Calculated properties

formula; symmetry; functional; result
PbZnFr2; Cmcm; r2SCAN meta-GGA; "⟨q_Bader⟩(Fr) 0.64 e; ⟨q_Bader⟩(Zn) -0.22 e; ⟨q_Bader⟩(Pb) -1.05 e"
MgSiB2O6; R-3; r2SCAN + spin-orbit coupling; "valence-band spin splitting 0.00 meV; VB spin-splitting coefficient α 0.00 eV Å; conduction-electron spin splitting 0.00 meV; linear spin-splitting coefficient of the conduction band 0.00 eV Å"